Simulation summary

## RhIn [P6_3/mmc, no. 194]
DFT-r2SCAN results
theoretical band gap: 0.00 eV

## Y2CoZn16 [R3m]
DFT-r2SCAN results
theoretical band gap: 0.00 eV

## Ga3P2As [P3m1, no. 156], -0.75% biaxial strain in the (0001) plane
LDA (VWN) results
theoretical band gap: 1.10 eV

## Mg3HfPd4 [P4/mmm]
DFT-HSE06 results
theoretical band gap: 0.00 eV